Simulation summary

## WB₃ (tungsten triboride) [#164]
r2SCAN meta-GGA results
unit cell volume (8 atoms): 69.84 Å³

## KSbS2 [C2/c]
r2SCAN meta-GGA results
unit cell volume: 479.2 Å³
number of formula units Z: 4

## Gd2 Mo1 O6 [#68]
r2SCAN meta-GGA results
unit cell volume (Z = 4): 480.6 Å³

## BiP2O7 [P21/c]
r2SCAN meta-GGA results
unit cell volume: 590.4 Å³
number of formula units Z: 4

## GdIn2O4 [P63cm]
r2SCAN meta-GGA results
unit cell volume (Z = 4): 409.4 Å³
volume per atom: 14.62 Å³

## H1 Li2 [#166]
r2SCAN+D3 results
unit cell volume (hexagonal axes): 100.8 Å³
number of formula units Z: 3

## Co1 F6 Fe1 [#2]
r2SCAN+U results
unit cell volume: 98.80 Å³
number of atoms in the cell: 8
volume per atom: 12.35 Å³

## Cl6 Co1 Ni1 [#162]
rev-vdW-DF2 results
unit cell volume (8 atoms): 169.8 Å³

## H6 K1 Rb2 Sc1 [#225]
DFT (PBE) results
unit cell volume (Z = 4): 774.5 Å³
volume per atom: 19.36 Å³

## CuGaSTe [I212121]
DFT-LDA results
unit cell volume (16 atoms): 345.9 Å³

## Hg1 S1 Sn1 [#63]
r2SCAN+rVV10 results
unit cell volume (12 atoms): 314.5 Å³

## Cu1 Gd1 Si1 [#194]
r2SCAN meta-GGA results
unit cell volume: 114.7 Å³
number of atoms in the cell: 6

## RbTaF₆ (rubidium hexafluorotantalate) [#166]
PET-MAD-S 1.6 (machine-learned potential) results
unit cell volume (hexagonal axes): 417.5 Å³
number of atoms in the cell: 24

## KAcCl4 [P4/mmm]
HSE06 hybrid DFT results
unit cell volume: 185.9 Å³
number of atoms in the cell: 6
volume per atom: 30.98 Å³

## Bi2 Br2 Mn1 V1 [#6]
SevenNet-0 (machine-learned potential) results
remark: not the ground state
unit cell volume (6 atoms): 171.9 Å³

## Ca3 Nb2 O12 Ta4 [#25]
r2SCAN meta-GGA results
unit cell volume: 525.8 Å³
number of atoms in the cell: 42

## C10 Ga3 Sn1 Ta14 Tl1 [#156]
r2SCAN meta-GGA results
unit cell volume (29 atoms): 393.0 Å³

## Cd2 S1 Se1 [#156]
DFT (PBE) results
unit cell volume: 110.8 Å³
number of formula units Z: 1

## Mo2 Re2 S5 Se2 Te1 [#6]
rVV10 results
unit cell volume: 240.6 Å³
number of formula units Z: 1
volume per atom: 20.05 Å³

## As4 Cd1 In2 Pb1 [#121]
HISS+SOC results
unit cell volume: 454.1 Å³
number of atoms in the cell: 16

## Co5 Fe1 Ni6 [#71]
PET-OMat-S (machine-learned potential) results
unit cell volume (Z = 2): 261.4 Å³

## Si1 Ta1 Zr1 [#129]
optB88-vdW results
unit cell volume: 110.0 Å³
number of atoms in the cell: 6

## Ge1 Si3 [#122]
PET-MAD-S 1.6 (machine-learned potential) results
unit cell volume: 332.2 Å³
number of formula units Z: 4
volume per atom: 20.76 Å³

## Mo1 Nb8 Ti2 [#12]
r2SCAN meta-GGA results
unit cell volume (Z = 2): 386.8 Å³

## Nb4 Ti1 [#87]
HSE03 results
unit cell volume (Z = 2): 176.9 Å³

## Ga2 La1 [#191]
PET-OMat-S (machine-learned potential) results
unit cell volume (3 atoms): 72.44 Å³

## Hg3 Pb3 S4 Se2 [#156]
PET-OMAD-S+D3(BJ) (machine-learned potential) results
unit cell volume (12 atoms): 357.9 Å³

## A15 Ti₃Ir
HSE06+D3 results
unit cell volume (8 atoms): 118.1 Å³

## Au1 Dy1 Pd4 [#216]
PET-OMat-S (machine-learned potential) results
unit cell volume: 425.0 Å³
number of formula units Z: 4

## Ba1 Hf6 N9 [#2]
r2SCAN meta-GGA results
unit cell volume: 473.0 Å³
number of atoms in the cell: 32

## Li1 Mo1 Na1 O4 [#74]
r2SCAN meta-GGA results
unit cell volume: 338.0 Å³
number of formula units Z: 4

## CeAu2In [Fm-3m]
SevenNet-0 (machine-learned potential) results
unit cell volume (16 atoms): 363.2 Å³
volume per atom: 22.70 Å³